{"compound": "Ba8Ca3", "space_group": "C2/m", "method": "r²SCAN", "cohesion energy [eV per atom]": 2.04, "volumetric mass density [g/cm³]": 3.10}
{"compound": "Pu2PON", "space_group": "P3m1", "method": "r²SCAN", "cohesion energy [eV per atom]": 5.56, "volumetric mass density [g/cm³]": 10.84, "E_form (SOC) [eV per atom]": -2.102}
{"compound": "B7NSb6", "space_group": "R3", "method": "AFQMC", "cohesion energy [eV per atom]": 4.216}
{"compound": "Ba5Zn", "space_group": "P4/mmm", "method": "r²SCAN", "cohesion energy [eV per atom]": 2.01, "volumetric mass density [g/cm³]": 3.77}